First-principles data

monoclinic Mn3Fe9Co2Ni intermetallic in #8 by PBEsol+DMFT -> electronic heat capacity coefficient γ 98.72 mJ/(mol K²)
MoAlO2 in R-3m, at 4 GPa by PBEsol+DMFT -> electronic heat capacity coefficient γ 3.116 mJ/(mol K²)
tetragonal potassium bismuth niobium oxide KBiNb2O6 in #99 by PBEsol+DMFT -> electronic heat capacity coefficient γ 13.91 mJ/(mol K²)
tetragonal Ir2Ni intermetallic in #139 by PBEsol+DMFT -> electronic heat capacity coefficient γ 8.883 mJ/(mol K²)
orthorhombic Sc3Hf2TaRu6 intermetallic in #65 by PBEsol+DMFT -> electronic heat capacity coefficient γ 8.78 mJ/(mol K²)
cubic Hf2FeCu intermetallic in #225, (110) surface plane, 6.7 Å film by PBEsol+DMFT -> electronic heat capacity coefficient γ 8.424 mJ/(mol K²)
trigonal PdAuSnBi intermetallic in #156, (11-20) surface plane, 4.3 Å film by PBEsol+DMFT -> electronic heat capacity coefficient γ 4.836 mJ/(mol K²)
VW3Se7Te in P3m1 by PBEsol+DMFT -> electronic heat capacity coefficient γ 22.00 mJ/(mol K²)
trigonal Co5NiPt3 intermetallic in #157 by PBEsol+DMFT -> electronic heat capacity coefficient γ 208.89 mJ/(mol K²)
tetragonal calcium rhodium nitride Ca2RhN2 in #139 by PBEsol+DMFT -> electronic heat capacity coefficient γ 10.205 mJ/(mol K²)
cubic nickel cobalt germanide Ni2CoGe in #216 by PBEsol+DMFT -> electronic heat capacity coefficient γ 9.128 mJ/(mol K²)
tetragonal TiAg2Al intermetallic in #123, (110) surface plane, 6.3 Å film by PBEsol+DMFT -> electronic heat capacity coefficient γ 25.288 mJ/(mol K²)
Ni2Ag3 in Immm, on the lattice of Ni2Cu3 by PBEsol+DMFT -> electronic heat capacity coefficient γ 9.915 mJ/(mol K²)
cubic ScPdBi intermetallic in #216, on the lattice of LaPdBi by PBEsol+DMFT -> electronic heat capacity coefficient γ 0.426 mJ/(mol K²)
tetragonal Nb2VRh intermetallic in #123 by PBEsol+DMFT -> electronic heat capacity coefficient γ 10.012 mJ/(mol K²)
tetragonal Pt4CoAl5 intermetallic in #123 by PBEsol+DMFT -> electronic heat capacity coefficient γ 16.13 mJ/(mol K²)
NiAgAl3 in Cm, on the lattice of NiAgIr3 by PBEsol+DMFT -> electronic heat capacity coefficient γ 5.425 mJ/(mol K²)
tetragonal Sc2CoIn intermetallic in #123, -1.5% biaxial strain in the (100) plane, other dimensions held by PBEsol+DMFT -> electronic heat capacity coefficient γ 12.232 mJ/(mol K²)
orthorhombic molybdenum aluminum gallium antimonide Mo3AlGa2Sb3 in #42 by PBEsol+DMFT -> electronic heat capacity coefficient γ 3.024 mJ/(mol K²)
tetragonal Nb2Zn intermetallic in #139 by PBEsol+DMFT -> electronic heat capacity coefficient γ 6.633 mJ/(mol K²)
tetragonal Sc5FeZn4 intermetallic in #123 by PBEsol+DMFT -> electronic heat capacity coefficient γ 18.96 mJ/(mol K²)
tetragonal Mn8Al intermetallic in #139 by PBEsol+DMFT -> electronic heat capacity coefficient γ 112.68 mJ/(mol K²)
orthorhombic chromium monocarbide (CrC) in #63 by PBEsol+DMFT -> electronic heat capacity coefficient γ 3.322 mJ/(mol K²)
Ti2FeAl3 in R-3m by PBEsol+DMFT -> electronic heat capacity coefficient γ 25.836 mJ/(mol K²)